HSE06 run on AlO2Tl in I-42d finished: total spin moment per formula unit = 0.00 μB
HSE06 run on GeMn2 in I4/mmm finished: magnetic moment = 7.96 μB per formula unit
TM run on Al3Co2Cu4Ti in Amm2 (remark: another spin order may be lower) finished: total magnetic moment = 1.08 μB/formula unit
r2SCAN+D3(BJ) run on C2MnO6 in P21/c finished: net magnetic moment = 3.00 μB/formula unit
PBEsol+SOC run on CdO3V in I4/mcm finished: total moment μ_tot = 0.22 μB per formula unit
r2SCAN run on Al2CuS4 in I-42m finished: magnetic moment = 1.00 μB/formula unit
r2SCAN run on Ag2Ba2O12W3 in P1 finished: total spin moment = 0.00 μB per formula unit
r2SCAN run on CuDy2S in Cmcm (remark: 4f moments left out) finished: total magnetic moment per formula unit = 0.00 μB
r2SCAN run on C2Hf4In3 in P63/mmc finished: magnetic moment = 0.00 μB/formula unit
optB86b-vdW run on ScTeSe4 in C2/m finished: net moment = 0.00 μB/formula unit
r2SCAN run on Ta3C in R-3m finished: net magnetic moment = 0.00 μB/formula unit
r2SCAN+U run on AgCu2F9Rb3 in P-1 finished: total spin moment = 0.00 μB per formula unit